Computed values

C15 SrPt2 | PET-MAD-S 1.6 (machine-learned potential) | unit-cell volume: 479.0 Å³ | number of atoms in the cell: 24 | volume per atom: 19.96 Å³
ZrC8 (P6/mmm) | r2SCAN | cell volume V (Z = 1): 87.12 Å³
BaGe2 (P-3m1) | HSE12s | volume of the conventional unit cell (Z = 1): 83.44 Å³
LiCu3TiTe4 (P-43m) | PET-MAD-S 1.6 (machine-learned potential) | unit cell volume: 226.2 Å³ | number of formula units Z: 1
Bi2RuTiO6 (R-3) | PET-OMat-S (machine-learned potential) | cell volume V (hexagonal axes): 370.4 Å³ | number of atoms in the cell: 30
LiMoO3 (Imm2) | PBEsol | cell volume V: 413.6 Å³ | number of atoms in the cell: 40 | volume per atom: 10.34 Å³
Ca2C3 (Pnnm) | PET-OMat-S (machine-learned potential) | cell volume V (10 atoms): 173.8 Å³ | volume per atom: 17.38 Å³
Ti4MoBi (C2/m) | r2SCAN | conventional cell volume: 213.0 Å³ | number of atoms in the cell: 12